Simulation summary

compound; symmetry; case; functional; remark; result
BaP10; Cmc21; N on P's site, site 4a at 0 0.19 0.58, in the growth that favours it most; r²SCAN with HSE06 band edges; -; defect formation energy with E_F halfway between the VBM and CBM 1.25 eV
NbFeSb(100)/monoclinic Ga2O3(100) heterojunction; -; -; r²SCAN+rVV10 with HSE06 band edges; -; "band offset VBM(film) − VBM(substrate) 3.07 eV; band offset CBM(film) − CBM(substrate) 0.155 eV"
SrThBr6; Pmma; -; r²SCAN+rVV10; -; "electron m* (∥ a) 11 m₀; conduction-band effective mass along c 12 m₀; electron effective mass along b 17 m₀"
MoC(10-10)/As2Te3(100); -; -; r²SCAN+rVV10 with HSE06 band edges; this method failed a lab check: a barrier's change between two metals on one substrate; "electron barrier height 0.42 eV; hole barrier height 0.24 eV"
Ho2YbSe4; Pnma; -; r²SCAN+rVV10; -; "partial DOS of Ho 5d states at E_F per eV and Ho atom 0.015; partial DOS of Yb 5d states at E_F per eV and Yb atom 0.011; partial DOS of Yb 4f states at E_F per eV and Yb atom 2.47; partial DOS of Se 4p states at E_F per eV and Se atom 0.006"
Y2AgCuO4; P-6m2; -; DFT-r2SCAN; signs depend on the cell's orientation; NLO coefficient d22 1.84 pm/V
Sr2FeTaO6; P21/c; at 300 kelvin; r²SCAN+U; -; "lattice contribution to the thermal conductivity along a within one grain of size 100 nm 3.1 W m-1 K-1; κ_L along b in a single 100 nm grain 3.1 W m-1 K-1; lattice thermal conductivity along the c axis within a single 100 nm grain 2.8 W m-1 K-1"
K2AmF6; Immm; -; DFT-r2SCAN; -; "3p orbital population per K atom (occupied states) 6.0; barycentre of the filled part of the K 3p band referenced to the valence band edge E_v -10.45 eV; 6d orbital population per Am atom (occupied states) 1.1; barycentre of the filled part of the Am 6d band referenced to the valence band edge E_v -3.65 eV; 5f orbital population per Am atom (occupied states) 5.7; barycentre of the filled part of the Am 5f band referenced to the valence band edge E_v -0.96 eV"
FrYbCuS3; Cmcm; -; r²SCAN+rVV10; -; mean energy of the filled sulfur 3p states measured from the Fermi level -2.21 eV
W3Te2Se4; P-6m2; -; r²SCAN+rVV10; without LO-TO splitting; top zone-centre optical mode 302 1/cm
C20H44Li2N4; P-1; -; r²SCAN+rVV10; -; "2p orbital population per C atom (occupied states) 3.0; barycentre of the filled part of the C 2p band referenced to the valence band edge E_v -6.35 eV; 2p orbital population per N atom (occupied states) 3.7; barycentre of the filled part of the N 2p band referenced to the valence band edge E_v -4.18 eV; 1s orbital population per H atom (occupied states) 0.7; barycentre of the filled part of the H 1s band referenced to the valence band edge E_v -6.33 eV"
Ag6SeSF2; P1; -; DFT-HSE06; -; "theoretical lowest direct bandgap 1.89 eV; theoretical energy gap including spin-orbit interaction 1.27 eV"
NaAcSe2; R-3m; -; PBEsol, at the ground state's structure; -; predicted Ce³⁺ 5d level position below the host CBM 0.29 eV
MnCo4Ga5; P4/mmm; -; DFT-r2SCAN; without LO-TO splitting; top zone-centre optical mode 258 1/cm
Sc2Pt4ZnSi3; P-4m2; -; DFT-r2SCAN; -; "average QTAIM atomic volume of Sc 11.5 Å³; average QTAIM atomic volume of Pt 23.5 Å³; average QTAIM atomic volume of Zn 11.9 Å³; average QTAIM atomic volume of Si 11.7 Å³"
Na2Sr2Tl; I4/mmm; -; DFT-r2SCAN; -; "Im ε_inter at ħω = 0.5 eV 67; Im ε_inter at ħω = 0.75 eV 30; Im ε_inter at ħω = 1 eV 21; Im ε_inter at ħω = 1.25 eV 11; Im ε_inter at ħω = 1.5 eV 7.5; Im ε_inter at ħω = 2 eV 4.6"